Within r2SCAN, tetragonal Ga₅PdCa (P4/mmm) is found to have a plasma frequency of 5.80 eV, a rms Fermi velocity of 8.89 ×10⁵ m/s, a resistivity times mean free path of 13.8 ×10⁻¹⁶ Ω m², a lowest plasma frequency of 5.04 eV, a highest plasma frequency of 6.14 eV and a resistivity times mean free path along best axis of 12.4 ×10⁻¹⁶ Ω m².
Within r2SCAN, tetragonal Ga₂InBa₅ (I4/mcm) is found to have a plasma frequency of 1.40 eV, a rms Fermi velocity of 1.73 ×10⁵ m/s, a resistivity times mean free path of 51.9 ×10⁻¹⁶ Ω m², a lowest plasma frequency of 1.04 eV, a highest plasma frequency of 1.55 eV and a resistivity times mean free path along best axis of 45.9 ×10⁻¹⁶ Ω m².
Within r2SCAN, tetragonal Cd₄Ca₅Sr (P4/mmm) is found to have a plasma frequency of 4.65 eV, a rms Fermi velocity of 6.10 ×10⁵ m/s, a resistivity times mean free path of 15.4 ×10⁻¹⁶ Ω m², a lowest plasma frequency of 3.99 eV, a highest plasma frequency of 4.94 eV and a resistivity times mean free path along best axis of 14.5 ×10⁻¹⁶ Ω m².
trigonal Ga₆PdCa₂ (P-3m1) was studied in r2SCAN, where its plasma frequency equals 5.21 eV, its rms Fermi velocity equals 6.95 ×10⁵ m/s, its resistivity times mean free path equals 13.3 ×10⁻¹⁶ Ω m², its lowest plasma frequency equals 5.05 eV, its highest plasma frequency equals 5.28 eV and its resistivity times mean free path along best axis equals 12.9 ×10⁻¹⁶ Ω m².
Within r2SCAN, orthorhombic Ag₅PtSc₆ (Immm) is found to have a plasma frequency of 4.09 eV, a rms Fermi velocity of 4.37 ×10⁵ m/s, a resistivity times mean free path of 13.5 ×10⁻¹⁶ Ω m², a lowest plasma frequency of 3.53 eV, a highest plasma frequency of 4.64 eV and a resistivity times mean free path along best axis of 10.8 ×10⁻¹⁶ Ω m².
Within r2SCAN, cubic SnFe₄Zr (F-43m) is found to have a plasma frequency of 2.33 eV, a rms Fermi velocity of 1.89 ×10⁵ m/s, a resistivity times mean free path of 20.0 ×10⁻¹⁶ Ω m² and a spin polarisation of current of 17 %.
Within r2SCAN, BaMgAgAl (R3m) is found to have a plasma frequency of 3.45 eV, a rms Fermi velocity of 4.83 ×10⁵ m/s, a resistivity times mean free path of 23.7 ×10⁻¹⁶ Ω m², a lowest plasma frequency of 2.42 eV, a highest plasma frequency of 3.87 eV and a resistivity times mean free path along best axis of 20.5 ×10⁻¹⁶ Ω m².
orthorhombic AlTi₃O (Cmcm) was studied in r2SCAN, where its plasma frequency equals 3.04 eV, its rms Fermi velocity equals 2.96 ×10⁵ m/s, its resistivity times mean free path equals 17.2 ×10⁻¹⁶ Ω m², its lowest plasma frequency equals 2.06 eV, its highest plasma frequency equals 4.08 eV and its resistivity times mean free path along best axis equals 10.1 ×10⁻¹⁶ Ω m².
hexagonal AlGa₃Y₃Ge₂ (P-62m) was studied in r2SCAN, where its plasma frequency equals 2.36 eV, its rms Fermi velocity equals 3.66 ×10⁵ m/s, its resistivity times mean free path equals 36.7 ×10⁻¹⁶ Ω m², its lowest plasma frequency equals 2.34 eV, its highest plasma frequency equals 2.40 eV and its resistivity times mean free path along best axis equals 36.1 ×10⁻¹⁶ Ω m².
SrAu5Al (I-4m2) was studied in r2SCAN, where its plasma frequency equals 4.46 eV, its rms Fermi velocity equals 6.84 ×10⁵ m/s, its resistivity times mean free path equals 19.8 ×10⁻¹⁶ Ω m², its lowest plasma frequency equals 4.43 eV, its highest plasma frequency equals 4.53 eV and its resistivity times mean free path along best axis equals 19.8 ×10⁻¹⁶ Ω m².
orthorhombic NiSc₃Ge₂ (Pnma) was studied in r2SCAN, where its plasma frequency equals 1.68 eV, its rms Fermi velocity equals 2.03 ×10⁵ m/s, its resistivity times mean free path equals 37.9 ×10⁻¹⁶ Ω m², its lowest plasma frequency equals 1.33 eV, its highest plasma frequency equals 2.18 eV and its resistivity times mean free path along best axis equals 21.7 ×10⁻¹⁶ Ω m².
Within r2SCAN, orthorhombic Rh₃Ni₂W (Cmmm) is found to have a plasma frequency of 4.64 eV, a rms Fermi velocity of 3.70 ×10⁵ m/s, a resistivity times mean free path of 9.19 ×10⁻¹⁶ Ω m², a lowest plasma frequency of 4.08 eV, a highest plasma frequency of 5.19 eV and a resistivity times mean free path along best axis of 7.59 ×10⁻¹⁶ Ω m².
LaIr2Al5 (Immm) was studied in r2SCAN, where its plasma frequency equals 4.78 eV, its rms Fermi velocity equals 6.22 ×10⁵ m/s, its resistivity times mean free path equals 14.2 ×10⁻¹⁶ Ω m², its lowest plasma frequency equals 3.79 eV, its highest plasma frequency equals 5.46 eV and its resistivity times mean free path along best axis equals 10.8 ×10⁻¹⁶ Ω m².
Within r2SCAN, ScIr2Ga (P4/mmm) is found to have a plasma frequency of 3.59 eV, a rms Fermi velocity of 4.41 ×10⁵ m/s, a resistivity times mean free path of 22.4 ×10⁻¹⁶ Ω m², a lowest plasma frequency of 1.03 eV, a highest plasma frequency of 4.34 eV and a resistivity times mean free path along best axis of 15.5 ×10⁻¹⁶ Ω m².
Within r2SCAN, monoclinic In₄Au₂Pd₃ (C2/m) is found to have a plasma frequency of 5.77 eV, a rms Fermi velocity of 9.16 ×10⁵ m/s, a resistivity times mean free path of 14.4 ×10⁻¹⁶ Ω m², a lowest plasma frequency of 4.85 eV, a highest plasma frequency of 6.59 eV and a resistivity times mean free path along best axis of 12.4 ×10⁻¹⁶ Ω m².
Within r2SCAN, tetragonal Zr₃La (P4/mmm) is found to have a plasma frequency of 4.59 eV, a rms Fermi velocity of 4.06 ×10⁵ m/s, a resistivity times mean free path of 10.1 ×10⁻¹⁶ Ω m², a lowest plasma frequency of 4.13 eV, a highest plasma frequency of 4.80 eV and a resistivity times mean free path along best axis of 8.71 ×10⁻¹⁶ Ω m².
Within r2SCAN, tetragonal ZnMn₂Ge (P4/mmm) is found to have a plasma frequency of 3.16 eV, a rms Fermi velocity of 4.06 ×10⁵ m/s, a resistivity times mean free path of 21.9 ×10⁻¹⁶ Ω m², a lowest plasma frequency of 2.82 eV, a highest plasma frequency of 3.77 eV and a resistivity times mean free path along best axis of 15.2 ×10⁻¹⁶ Ω m².
tetragonal SnAl₂Mg₅ (I4/mcm) was studied in r2SCAN, where its plasma frequency equals 5.17 eV, its rms Fermi velocity equals 6.98 ×10⁵ m/s, its resistivity times mean free path equals 14.0 ×10⁻¹⁶ Ω m², its lowest plasma frequency equals 4.85 eV, its highest plasma frequency equals 5.32 eV and its resistivity times mean free path along best axis equals 13.0 ×10⁻¹⁶ Ω m².
hexagonal SnPtSc (P-62m) was studied in r2SCAN, where its plasma frequency equals 2.96 eV, its rms Fermi velocity equals 4.56 ×10⁵ m/s, its resistivity times mean free path equals 27.6 ×10⁻¹⁶ Ω m², its lowest plasma frequency equals 0.90 eV, its highest plasma frequency equals 4.97 eV and its resistivity times mean free path along best axis equals 10.1 ×10⁻¹⁶ Ω m².
hexagonal GaNiCe (P-62m) was studied in r2SCAN, where its plasma frequency equals 1.94 eV, its rms Fermi velocity equals 2.07 ×10⁵ m/s, its resistivity times mean free path equals 30.2 ×10⁻¹⁶ Ω m², its lowest plasma frequency equals 1.53 eV, its highest plasma frequency equals 2.56 eV and its resistivity times mean free path along best axis equals 16.6 ×10⁻¹⁶ Ω m².
Within r2SCAN, orthorhombic GaPdSc (Pnma) is found to have a plasma frequency of 4.58 eV, a rms Fermi velocity of 5.50 ×10⁵ m/s, a resistivity times mean free path of 13.4 ×10⁻¹⁶ Ω m², a lowest plasma frequency of 3.56 eV, a highest plasma frequency of 5.56 eV and a resistivity times mean free path along best axis of 9.46 ×10⁻¹⁶ Ω m².
Within r2SCAN, tetragonal Rh₂La₂Sb (P4/mbm) is found to have a plasma frequency of 3.64 eV, a rms Fermi velocity of 4.30 ×10⁵ m/s, a resistivity times mean free path of 17.5 ×10⁻¹⁶ Ω m², a lowest plasma frequency of 2.88 eV, a highest plasma frequency of 3.96 eV and a resistivity times mean free path along best axis of 15.4 ×10⁻¹⁶ Ω m².
CeCrGe3 (P63/mmc) was studied in r2SCAN, where its plasma frequency equals 1.76 eV, its rms Fermi velocity equals 2.69 ×10⁵ m/s, its resistivity times mean free path equals 46.0 ×10⁻¹⁶ Ω m², its lowest plasma frequency equals 1.14 eV, its highest plasma frequency equals 2.00 eV and its resistivity times mean free path along best axis equals 36.6 ×10⁻¹⁶ Ω m².
monoclinic Au₃Pt₂La₂ (C2/m) was studied in r2SCAN, where its plasma frequency equals 3.71 eV, its rms Fermi velocity equals 5.52 ×10⁵ m/s, its resistivity times mean free path equals 21.1 ×10⁻¹⁶ Ω m², its lowest plasma frequency equals 3.00 eV, its highest plasma frequency equals 4.24 eV and its resistivity times mean free path along best axis equals 17.1 ×10⁻¹⁶ Ω m².
cubic InRuY₄ (F-43m) was studied in r2SCAN, where its plasma frequency equals 1.33 eV, its rms Fermi velocity equals 1.57 ×10⁵ m/s and its resistivity times mean free path equals 46.4 ×10⁻¹⁶ Ω m².
Within r2SCAN, orthorhombic Au₅Sr₂Ge₃ (Ibam) is found to have a plasma frequency of 3.17 eV, a rms Fermi velocity of 5.06 ×10⁵ m/s, a resistivity times mean free path of 26.5 ×10⁻¹⁶ Ω m², a lowest plasma frequency of 2.89 eV, a highest plasma frequency of 3.58 eV and a resistivity times mean free path along best axis of 20.4 ×10⁻¹⁶ Ω m².
Within r2SCAN, tetragonal Ag₂Mg₉Ba (I4₁/amd) is found to have a plasma frequency of 3.20 eV, a rms Fermi velocity of 4.33 ×10⁵ m/s, a resistivity times mean free path of 23.2 ×10⁻¹⁶ Ω m², a lowest plasma frequency of 2.36 eV, a highest plasma frequency of 3.54 eV and a resistivity times mean free path along best axis of 19.4 ×10⁻¹⁶ Ω m².
Within r2SCAN, orthorhombic Ga₅Hf₃ (Cmcm) is found to have a plasma frequency of 3.31 eV, a rms Fermi velocity of 4.59 ×10⁵ m/s, a resistivity times mean free path of 22.0 ×10⁻¹⁶ Ω m², a lowest plasma frequency of 3.16 eV, a highest plasma frequency of 3.58 eV and a resistivity times mean free path along best axis of 19.7 ×10⁻¹⁶ Ω m².
Within r2SCAN, trigonal CuNi₃Sr₂Ge₂ (P3m1) is found to have a plasma frequency of 5.11 eV, a rms Fermi velocity of 6.50 ×10⁵ m/s, a resistivity times mean free path of 12.9 ×10⁻¹⁶ Ω m², a lowest plasma frequency of 0.94 eV, a highest plasma frequency of 6.22 eV and a resistivity times mean free path along best axis of 8.77 ×10⁻¹⁶ Ω m².
rhombohedral PtCa₃LiO₆ (R-3c) was studied in r2SCAN, where its plasma frequency equals 1.16 eV, its rms Fermi velocity equals 1.31 ×10⁵ m/s, its resistivity times mean free path equals 52.1 ×10⁻¹⁶ Ω m², its lowest plasma frequency equals 1.14 eV, its highest plasma frequency equals 1.21 eV and its resistivity times mean free path along best axis equals 51.6 ×10⁻¹⁶ Ω m².
hexagonal Fe₃YGe₂ (P6₃/mmc) was studied in r2SCAN, where its plasma frequency equals 3.81 eV, its rms Fermi velocity equals 4.04 ×10⁵ m/s, its resistivity times mean free path equals 14.8 ×10⁻¹⁶ Ω m², its lowest plasma frequency equals 2.13 eV, its highest plasma frequency equals 4.42 eV and its resistivity times mean free path along best axis equals 11.2 ×10⁻¹⁶ Ω m².
tetragonal AlGa₅Zn (P4/mmm) was studied in r2SCAN, where its plasma frequency equals 9.09 eV, its rms Fermi velocity equals 12.7 ×10⁵ m/s, its resistivity times mean free path equals 7.89 ×10⁻¹⁶ Ω m², its lowest plasma frequency equals 7.85 eV, its highest plasma frequency equals 9.65 eV and its resistivity times mean free path along best axis equals 7.10 ×10⁻¹⁶ Ω m².